Compound, Space group, System, Functional, Remark, Result
Pr2Fe2O3S2, I4/mmm, -, r2SCAN, -, elastic constant (C11) 207 GPa; elastic constant (C12) 87.2 GPa; elastic constant (C13) 57.5 GPa; elastic constant (C33) 107 GPa; elastic constant (C44) 39.8 GPa; elastic constant (C66) 70.7 GPa
triclinic Na2SnS3·7H2O, No. 2, -, r2SCAN+rVV10, -, mean Bader charge (Na) 0.89 e; mean Bader charge (Sn) 1.59 e; mean Bader charge (O) -1.25 e; mean Bader charge (H) 0.60 e; mean Bader charge (S) -0.99 e
rhombohedral Sc4Te2Se, No. 166, -, r2SCAN, -, surface energy of the lowest termination of the easiest face 0.36 J/m²; work function of the lowest termination of the easiest face 3.39 eV
monoclinic NiMnSnSe3, No. 11, -, r2SCAN+rVV10, -, resistivity times mean free path along worst axis 134 ×10⁻¹⁶ Ω m²; spin polarisation of current 31 %
tetragonal Ca2HfRh4As3, No. 115, -, r2SCAN, -, energy of formation -0.93 eV per atom
PdBi2 on β-Ga2O3(001), -, -, r2SCAN, -, interface energy 1.42 J/m²
trigonal Ca2Au2AsBi, No. 156, -, optB88-vdW, -, lowest optical phonon at the zone centre (negative if imaginary) 49.39 cm⁻¹
cubic BaSrAuSb, No. 216, -, HSE06, -, bulk modulus 35 GPa
tetragonal Sr2ZnGa4Ge3, No. 115, -, r2SCAN, -, "electrons per atom (filled shells, Ge 4s) 1.4; band centre from the Fermi level (filled shells, Ge 4s) -8.91 eV; electrons per atom (filled shells, Ge 4p) 3.0; band centre from the Fermi level (filled shells, Ge 4p) -3.68 eV"
LaScMg2, Fm-3m, -, r2SCAN, -, bulk modulus 41 GPa
orthorhombic AuScSnS3, No. 63, -, r2SCAN, -, electron density of states mass 1.8 m_e; effective density of conduction states at 300 K 5.9e+19 per cm³; distance to the next conduction band 0.00 eV; hole mass 0.42 m_e; hole density of states mass 0.75 m_e; effective density of valence states at 300 K 1.6e+19 per cm³
tetragonal FrYSe4, No. 125, -, r2SCAN+rVV10, -, field gradient Vzz (Fr) -27.5 ×10²¹ V/m²; field gradient's asymmetry (Fr) 0.00; field gradient Vzz (Y) 1.88 ×10²¹ V/m²; field gradient's asymmetry (Y) 0.00; field gradient Vzz (Se) 54.7 ×10²¹ V/m²; field gradient's asymmetry (Se) 0.09
PtPdLiGa, P4mm, -, PBEsol, -, lowest optical phonon at the zone centre (negative if imaginary) 103.8 cm⁻¹
orthorhombic NaCuZrSe2S, No. 63, -, r2SCAN, -, distance to the next valence band 0.23 eV
cubic Rh2Ge, No. 225, -, r2SCAN, -, absorption of a small sphere in water (400 to 700 nm) 26 μm²/μm³; absorption of a small sphere in water (700 to 1350 nm) 5.1 μm²/μm³
MgZnS2, Pna21, -, r2SCAN, -, hole mass (along c) 1.4 m_e; hole mass (along a) 1.7 m_e; hole mass (along b) 1.8 m_e
Pd3Au2AgSn6, C2/m, -, r2SCAN, -, shortest distance between two atoms 2.729 Å
hexagonal La2Mn12P7, No. 174, -, r2SCAN, -, states at the Fermi level 0.55 per eV per atom
baddeleyite-type hafnium oxide (11-1), -, -, r2SCAN, -, surface ionization energy 6.83 eV
Ti4GaAl, C2/m, -, r2SCAN, -, colour CIELAB (L*) 79; colour CIELAB (a*) 1; colour CIELAB (b*) 0.00; colour CIELAB (C*) 1
trigonal AgCuAl, No. 164, on the lattice of PtCuAl, HSE12, -, theoretical band gap 0.00 eV
rhombohedral Pm6TeO12, No. 148, -, r2SCAN, 4f levels left out, energy above hull 0.0 meV/atom; density 6.95 g/cm³; formation energy with spin-orbit coupling -3.250 eV/atom
zinc blende aluminum nitride, -, "P substituting for N, in the growth that favours it most", r2SCAN with HSE06 band edges, further charges may be stable, formation energy with Fermi level at valence band top (charge +1) 1.50 eV; formation energy with Fermi level at valence band top (charge 0) 2.76 eV
monoclinic TiTa5C3, No. 12, -, r2SCAN, -, states at Fermi level with spin-orbit coupling 0.42 per eV per atom; cohesive energy with spin-orbit coupling 7.83 eV/atom